Calculations on monoclinic As<sub>2</sub>P<sub>3</sub>SeY<sub>6</sub> (C2/m, no. 12) with r²SCAN yield a C<sub>11</sub> of 196 GPa, a C<sub>12</sub> of 30.7 GPa, a C<sub>13</sub> of 34.7 GPa, a C<sub>22</sub> of 166 GPa, a C<sub>23</sub> of 66.2 GPa and a C<sub>33</sub> of 160 GPa.
With r²SCAN, we obtain for monoclinic AgCa<sub>8</sub>Sn<sub>2</sub> (C2/m, no. 12) a C<sub>44</sub> of 24.7 GPa, a C<sub>55</sub> of 8.9 GPa, a C<sub>66</sub> of 28.3 GPa, a C<sub>15</sub> of -7.3 GPa, a C<sub>25</sub> of 2.4 GPa and a C<sub>35</sub> of -2.2 GPa.
With r²SCAN, we obtain for tetragonal NbO<sub>8</sub>ScSi<sub>2</sub> (I-4m2, no. 119) a C<sub>11</sub> of 420 GPa, a C<sub>12</sub> of 76.6 GPa, a C<sub>13</sub> of 156 GPa, a C<sub>33</sub> of 492 GPa, a C<sub>44</sub> of 111 GPa and a C<sub>66</sub> of 58.8 GPa.
With r²SCAN, we obtain for Sc2Al3Si2 (C2/m) a C<sub>11</sub> of 217 GPa, a C<sub>12</sub> of 53.5 GPa, a C<sub>13</sub> of 37.8 GPa, a C<sub>22</sub> of 196 GPa, a C<sub>23</sub> of 70.9 GPa and a C<sub>33</sub> of 188 GPa.